When V10MnCuSi4 in I-42m is calculated with PBEsol, the volume is 12 Å3/atom. We ran r2SCAN on ThAu2Sn in P6_3/mmc and found that its bulk modulus is 110 GPa. We ran r2SCAN on titanite-type CaGe2O5 in C2/c (sheared by +5.4% between the [100] and [010] axes) and found that its calculated Eg (direct) is 3.354 eV. We ran r2SCAN with HSE06 band edges on W incorporated on the Ta sublattice in titanite-type CaAlTaO5 (remark: further charges may be stable) and found that its no. of unpaired e⁻ (charge +1) is 0.00, its no. of unpaired e⁻ (charge 0) is 1, its no. of unpaired e⁻ (charge -1) is 2 and its no. of unpaired e⁻ (charge -2) is 3.